1. Cu3 Pt1 (R3̄m), lattice fixed to that of PtNi₃: HSE density of states within about 0.2 eV of the Fermi level 0.240 states/eV per atom, mean Fermi velocity 11.73 10⁵ m/s
2. Li₂Cr₂O₇·2H₂O (C2/c): HSE computed least direct gap 4.22 eV, computed band gap with spin-orbit coupling 4.10 eV
3. amorphous Hf48Y33Si19 oxide: r2SCAN+rVV10 (remark: a learned potential made the glass) harmonic heat capacity (500 K) 0.414 J/(g K), harmonic heat capacity (600 K) 0.430 J/(g K)
4. K2CuIn3Se6 (C2/c): LDA formation energy -0.73 eV/atom
5. delafossite CuScO₂ (R3̄m), 300 K: r²SCAN lattice thermal conductivity 23 W/(m K), isotopically pure lattice thermal conductivity 24 W/(m K), lattice thermal conductivity in 100 nm grains 12 W/(m K), lattice thermal diffusivity 9.0 mm²/s, isochoric heat capacity 2.56 MJ/(m³ K), heat capacity weighted anharmonic linewidth percent of frequency 1.6
6. As1 Be1 Na1 (P4/nmm): GGA-PBEsol (remark: without LO-TO splitting) highest zone-center phonon 534 cm-1
7. SrAg₅(101̄0) (P6/mmm) on Bi₂O₂Se(112) (I4/mmm): r2SCAN+rVV10 shortest distance across 2.48 Å
8. Pd1 Se6 V2 (C2/m): r2SCAN+rVV10 formation energy -0.63 eV/atom